DD-RSH-CAM gives arsenic-site oxygen in ordered GaAs0.25P0.75 (space group P-43m, No. 215) (remark: further charges may be stable) a transition level above valence band (+1/-1) of 1.39 eV and a transition level below conduction band (+1/-1) of 0.57 eV. DFT (r2SCAN) gives the PtFe4W(100) surface (space group F-43m, No. 216) (top layer half a plane of Fe, then Pt) a work function of 4.08 eV. r2SCAN+U gives Cs4NaPu3O12 (space group I4/m) an electrons per atom (filled shells, Cs 5p) of 5.9, a band centre from the valence band top (filled shells, Cs 5p) of -6.45 eV, an electrons per atom (filled shells, Pu 6d) of 1.6, a band centre from the valence band top (filled shells, Pu 6d) of -3.58 eV, an electrons per atom (filled shells, Pu 5f) of 4.8 and a band centre from the valence band top (filled shells, Pu 5f) of -2.07 eV. r2SCAN+rVV10 gives a-Ge0.28Sb0.16Te0.29Se0.27 (remark: a learned potential made the glass) a harmonic heat capacity (500 K) of 0.251 J/(g K) and a harmonic heat capacity (600 K) of 0.252 J/(g K). r2SCAN+rVV10 gives C12H8Ag3N3O7 (space group P-1) an electrons per atom (filled shells, Ag 4d) of 9.8, a band centre from the valence band top (filled shells, Ag 4d) of -2.37 eV, an electrons per atom (filled shells, C 2p) of 2.5, a band centre from the valence band top (filled shells, C 2p) of -5.62 eV, an electrons per atom (filled shells, O 2p) of 4.6 and a band centre from the valence band top (filled shells, O 2p) of -4.10 eV. DFT (r2SCAN) predicts that MgNi5Ga2 (space group I4/mmm) has a plasma frequency of 4.96 eV, a rms Fermi velocity of 4.62 ×10⁵ m/s, a resistivity times mean free path of 9.52 ×10⁻¹⁶ Ω m², a lowest plasma frequency of 4.07 eV, a highest plasma frequency of 5.35 eV and a resistivity times mean free path along best axis of 7.99 ×10⁻¹⁶ Ω m². DFT (r2SCAN) predicts that CoI2O6 (space group P21, No. 4) has an electron density of states mass of 3.4 m_e, an effective density of conduction states at 300 K of 1.5e+20 per cm³, a distance to the next conduction band of its spin of 0.05 eV, a distance to the conduction bottom of the other spin of 0.48 eV, a hole mass of 15 m_e and a hole density of states mass of 9.1 m_e. r2SCAN+rVV10 predicts that VSrTlS4 (space group P21/m, No. 11) has a bulk over shear modulus of 2.68, a longitudinal sound speed of 2.96 km/s, a transverse sound speed of 1.48 km/s, a mean sound speed of 1.66 km/s, a Debye temperature of 167 K and a minimum lattice thermal conductivity of 0.38 W/(m K). optB88-vdW gives AlCo3Mn2 (space group Cmmm, No. 65) a magnetic moment of 1.34 μB/atom. DFT (r2SCAN) predicts that Ca6Zn5Al (space group Cmmm) has a mean Bader basin volume (Ca) of 15.4 Å³, a mean Bader basin volume (Zn) of 33.2 Å³ and a mean Bader basin volume (Al) of 37.3 Å³. DFT (r2SCAN) gives Mg9LaSr2 (space group R-3m, No. 166) an absorption of a small sphere in water (400 to 700 nm) of 23 μm²/μm³ and an absorption of a small sphere in water (700 to 1350 nm) of 4.4 μm²/μm³. DFT (r2SCAN) predicts that Zn5Rh3 (space group Cmmm, No. 65) has a states at the Fermi level of 0.25 per eV per atom. hybrid DFT (HSE06) gives Ni2CoV2Si4 (space group I4mm, No. 107) (remark: doubtful: it includes the strain energy of another functional's geometry) a formation energy of -0.13 eV/atom. r2SCAN+rVV10 predicts that PdSeS (space group P212121) has a density of 5.86 g/cm³, an energy above competing phases of 14 meV/atom and a cohesive energy of 3.73 eV/atom. r2SCAN+U+rVV10 gives Mn2Cs3Cl7 (space group I4/mmm, No. 139) a nearest neighbours (Mn–Cl) of 2.51 Å and a nearest neighbours (Cs–Cl) of 3.46 Å. r2SCAN with HSE06 band edges gives Sc on Mg's site in Mg2Pt3O8 (space group C2/m) (in equilibrium with the phases into which the crystal would decompose) a formation energy with Fermi level in mid gap of 1.60 eV. r2SCAN+rVV10 predicts that TlAg2YBr6 (space group R3) has a volume of 30.6 Å³/atom. r2SCAN+U+rVV10 predicts that WNaCs2Cl6 (space group Fm-3m, No. 225) has a calculated least direct gap of 3.82 eV and a calculated band gap with spin-orbit coupling of 3.76 eV. DFT (r2SCAN) predicts that InTiHf2N (space group P4/mmm, No. 123) has an electrons per atom (filled shells, In 5p) of 2.5, a band centre from the Fermi level (filled shells, In 5p) of -3.07 eV, an electrons per atom (filled shells, N 2p) of 4.1 and a band centre from the Fermi level (filled shells, N 2p) of -5.64 eV. r2SCAN+rVV10 gives BaSn2Bi2 (space group I4/mmm) a volume of 34.9 Å³/atom. G0W0 with spin-orbit coupling gives PbSeO3 (space group P41, No. 76) a calculated band gap of 4.75 eV. Experiment gives PbSeO3 (P21/m) a band gap of 3.17 eV. r2SCAN with HSE06 band edges gives a tin monovacancy in SnTi2O6 (space group P-31m, No. 162) (in the growth that favours it most) a formation energy with Fermi level at valence band top (charge +1) of 5.28 eV, a formation energy with Fermi level at valence band top (charge 0) of 6.33 eV, a formation energy with Fermi level at valence band top (charge -1) of 8.52 eV and a formation energy with Fermi level at valence band top (charge -4) of 11.44 eV. DFT (r2SCAN) gives AuMg23Y6 (space group Fm-3m, No. 225) a field gradient Vzz (Y) of -0.95 ×10²¹ V/m², a field gradient's asymmetry (Y) of 0.00 and a field gradient Vzz (Au) of 0.00 ×10²¹ V/m². DFT (r2SCAN) predicts that Au2Pd8Mg (space group C2/m, No. 12) has a plasma frequency of 4.21 eV, a rms Fermi velocity of 3.31 ×10⁵ m/s, a resistivity times mean free path of 12.2 ×10⁻¹⁶ Ω m², a lowest plasma frequency of 3.71 eV, a highest plasma frequency of 4.64 eV and a resistivity times mean free path along best axis of 11.3 ×10⁻¹⁶ Ω m². hybrid DFT (HSE06) predicts that the InPd2Zr3(110) surface (space group P4/mmm, No. 123) (6.6 Å film) has a density of states within about 0.2 eV of the Fermi level of 0.687 states/eV per atom. r2SCAN shifted to the HSE06 gap predicts that BaSr11Al4O16F4 (space group P422) has an onset of direct absorption at 1 per μm of 6.36 eV, a calculated onset above band gap of 0.40 eV, an onset of direct absorption at 10 per μm of 7.09 eV, a direct absorption at 589 nm of 0.00 per μm and an efficiency of an ideal solar cell 0.5 μm thick by direct absorption of 0.0 %. DFT (r2SCAN) gives KDyP2O7·2H2O (space group P21/c, No. 14) an electronic permittivity by r2SCAN of 2.41. DFT (r2SCAN) gives Al7CdBa2 (space group P-4m2, No. 115) a resistivity times mean free path along worst axis of 102 ×10⁻¹⁶ Ω m². DFT (r2SCAN) predicts that the Al2Ag2Se3S(110) surface (space group C2, No. 5) (top layer Ag, then Se and, on the other side, top layer Se, then Al) has a mean surface energy of 0.42 J/m² and a mean tensile surface stress averaged over directions of 0.1 N/m. v2-sregTM gives PdPtMn6 (space group Fm-3m, No. 225) a magnetic moment of 0.64 μB/atom. DFT (r2SCAN) gives AgAu2Zn (space group Imm2) a volume of 16.6 Å³/atom. DFT (r2SCAN) predicts that the 99Ru Mössbauer spectrum of AlRu3Ge2 (space group P4/mmm, No. 123) has a mean isomer shift against Ru metal of -0.57 mm/s.